Q: What does DFT-r2SCAN give for Pb2FeNbO6 (space group P4/mmm) (remark: another spin order may be lower)?
A: The net magnetic moment is 4.78 μB per formula unit.

Task: estimate the DFT-HSE06 result for ErTiGe (space group P4/nmm).
Answer: magnetic moment 3.47 μB/formula unit

Task: estimate the DFT-r2SCAN result for PdCuH2 (space group P4/mmm).
Answer: total magnetic moment 0.00 μB/formula unit

Q: What does DFT-r2SCAN give for BaCuTe2 (space group P21/c)?
A: The net moment per formula unit is 0.00 μB.